compound & symmetry & system & functional & result \\
\hline
Mg2Zr5O12 & P-1 & - & DFT (r2SCAN) & nearest neighbours (Zr–O) 2.01 Å; nearest neighbours (Mg–O) 2.04 Å \\
HgP$_{2}$(110) surface & Pna2$_{1}$ & Hg-terminated, with HgP$_{2}$ beneath, from the bulk band edges & DFT (r2SCAN) & surface electron affinity 3.50 eV \\
LuCu2O4 & I41/a & (211) surface, ending in LuO2 over Cu3O2, from the bulk band edges & DFT (r2SCAN) & surface electron affinity 4.86 eV \\
PdAu$_{3}$Sn$_{4}$ & P2/c & - & DFT (r2SCAN) & nearest neighbours (Pd–Sn) 2.75 Å; nearest neighbours (Au–Sn) 2.80 Å \\
Li$_{6}$AsS$_{5}$I & Cc & - & DFT (r2SCAN) & largest shear thickness coupling k2 5.2 %; largest clamped film e31f 0.27 C/m²; largest harvesting figure 1.1 GPa \\
BaGe$_{7}$P$_{12}$ & R$\bar{3}$ & - & DFT (PBEsol) & formation energy -0.19 eV per atom \\
tellurite (TeO$_{2}$) & - & at 600 kelvin & r2SCAN+rVV10 & cubic forces at classical thermal displacements percent of harmonic 21; four phonon percent of heat carrying phonons scattering 15; tunnelling percent of conductivity 19 \\
MgCdGe$_{2}$P$_{4}$ & I$\bar{4}$ & manganese substituting for germanium (Mn$_\text{Ge}$) & r2SCAN, against HSE06's band edges & defect's donor level, below the conduction-band bottom 1.70 eV; defect's acceptor level, above the valence-band top 0.85 eV; defect's deepest level, from the nearer band edge 0.98 eV \\